First-principles data

With r²SCAN, we obtain for YScNi2Al (Imm2) an unscreened intraband plasma energy of 3.92 eV, an unscreened plasma energy (minimum over polarisation directions) of 2.50 eV, a ħω of the lowest plasmon of 14.04 eV, a plasmonic FOM (−Re ε/Im ε) at 633 nm of 0.16, a solar absorptance at zero transmittance of 40 % and a light transmittance τv of a 10 nm layer of 28 %.
Calculations on PdTeSe2 (P2/c) with r²SCAN yield an unscreened intraband plasma energy of 4.60 eV, an unscreened plasma energy (minimum over polarisation directions) of 3.50 eV, a ħω of the lowest plasmon of 5.50 eV, a plasmonic FOM (−Re ε/Im ε) at 633 nm of 0.57, a solar absorptance at zero transmittance of 34 % and a light transmittance τv of a 10 nm layer of 27 %.
With r²SCAN, we obtain for TmNiGe (Pnma) an unscreened intraband plasma energy of 3.73 eV, an unscreened plasma energy (minimum over polarisation directions) of 3.31 eV, a ħω of the lowest plasmon of 16.45 eV, a solar absorptance at zero transmittance of 51 %, a light transmittance τv of a 10 nm layer of 32 % and a spectral extent of optical hyperbolicity of 0.00 eV.
Calculations on BaAuSb2 (Cmcm) with r2SCAN+rVV10 yield an unscreened intraband plasma energy of 4.76 eV, an unscreened plasma energy (minimum over polarisation directions) of 1.58 eV, a ħω of the lowest plasmon of 10.86 eV, a solar absorptance at zero transmittance of 47 %, a light transmittance τv of a 10 nm layer of 36 % and a spectral extent of optical hyperbolicity of 0.82 eV.
With r²SCAN, we obtain for Hf4ZrZn5 (P4/mmm) an unscreened intraband plasma energy of 2.42 eV, an unscreened plasma energy (minimum over polarisation directions) of 2.28 eV, a ħω of the lowest plasmon of 15.94 eV, a solar absorptance at zero transmittance of 44 %, a light transmittance τv of a 10 nm layer of 17 % and a spectral extent of optical hyperbolicity of 0.00 eV.
Calculations on Y3ScAl8 (P3m1) with r²SCAN yield an unscreened intraband plasma energy of 3.84 eV, an unscreened plasma energy (minimum over polarisation directions) of 3.71 eV, a ħω of the lowest plasmon of 14.53 eV, a solar absorptance at zero transmittance of 41 %, a light transmittance τv of a 10 nm layer of 18 % and a spectral extent of optical hyperbolicity of 0.00 eV.
Calculations on Ca3MgPt3 (Cmcm) with r²SCAN yield an unscreened intraband plasma energy of 3.63 eV, an unscreened plasma energy (minimum over polarisation directions) of 3.34 eV, a ħω of the lowest plasmon of 8.40 eV, a plasmonic FOM (−Re ε/Im ε) at 633 nm of 0.31, a solar absorptance at zero transmittance of 44 % and a light transmittance τv of a 10 nm layer of 46 %.
Calculations on Mg2Pd2AgZn5 (P4/mbm) with r²SCAN yield an unscreened intraband plasma energy of 5.78 eV, an unscreened plasma energy (minimum over polarisation directions) of 5.52 eV, a ħω of the lowest plasmon of 11.63 eV, a plasmonic FOM (−Re ε/Im ε) at 633 nm of 1.7, a solar absorptance at zero transmittance of 20 % and a light transmittance τv of a 10 nm layer of 30 %.
Calculations on SrCa2Ag2Al7 (R-3m) with r²SCAN yield an unscreened intraband plasma energy of 4.61 eV, an unscreened plasma energy (minimum over polarisation directions) of 3.32 eV, a ħω of the lowest plasmon of 12.57 eV, a plasmonic FOM (−Re ε/Im ε) at 633 nm of 0.33, a solar absorptance at zero transmittance of 35 % and a light transmittance τv of a 10 nm layer of 22 %.
Calculations on Ti4Ni2P3 (Amm2) with r²SCAN yield an unscreened intraband plasma energy of 2.04 eV, an unscreened plasma energy (minimum over polarisation directions) of 1.61 eV, a ħω of the lowest plasmon of 20.70 eV, a solar absorptance at zero transmittance of 45 %, a light transmittance τv of a 10 nm layer of 25 % and a spectral extent of optical hyperbolicity of 0.00 eV.
With r²SCAN, we obtain for MgRuGe (I4mm) an unscreened intraband plasma energy of 1.56 eV, an unscreened plasma energy (minimum over polarisation directions) of 1.43 eV, a ħω of the lowest plasmon of 18.15 eV, a threshold photon energy ħω_ib for interband absorption of 0.95 eV, a solar absorptance at zero transmittance of 51 % and a light transmittance τv of a 10 nm layer of 20 %.
With r²SCAN, we obtain for Ca2Pd3Sn4 (Cmce) an unscreened intraband plasma energy of 3.65 eV, an unscreened plasma energy (minimum over polarisation directions) of 3.14 eV, a ħω of the lowest plasmon of 12.72 eV, a plasmonic FOM (−Re ε/Im ε) at 633 nm of 0.61, a solar absorptance at zero transmittance of 35 % and a light transmittance τv of a 10 nm layer of 32 %.
With r²SCAN, we obtain for W5Cr (Cmmm) an unscreened intraband plasma energy of 5.83 eV, an unscreened plasma energy (minimum over polarisation directions) of 5.70 eV, a ħω of the lowest plasmon of 10.65 eV, a solar absorptance at zero transmittance of 37 %, a light transmittance τv of a 10 nm layer of 17 % and a spectral extent of optical hyperbolicity of 0.00 eV.
Calculations on CsCl-type RhIn (Pm-3m) with r²SCAN yield an unscreened intraband plasma energy of 5.06 eV, a ħω of the lowest plasmon of 12.87 eV, a plasmonic FOM (−Re ε/Im ε) at 633 nm of 0.02, a solar absorptance at zero transmittance of 47 %, a light transmittance τv of a 10 nm layer of 33 % and an absorptive part ε2 of the interband dielectric function averaged from 800 to 2500 nm of 19.
With r²SCAN, we obtain for ScCuSi (Pnma) an unscreened intraband plasma energy of 2.13 eV, an unscreened plasma energy (minimum over polarisation directions) of 1.54 eV, a ħω of the lowest plasmon of 16.68 eV, a solar absorptance at zero transmittance of 48 %, a light transmittance τv of a 10 nm layer of 25 % and a spectral extent of optical hyperbolicity of 0.00 eV.
Calculations on ScRhGe (P4/nmm) with r²SCAN yield an unscreened intraband plasma energy of 3.12 eV, an unscreened plasma energy (minimum over polarisation directions) of 2.77 eV, a ħω of the lowest plasmon of 15.48 eV, a solar absorptance at zero transmittance of 48 %, a light transmittance τv of a 10 nm layer of 21 % and a spectral extent of optical hyperbolicity of 0.00 eV.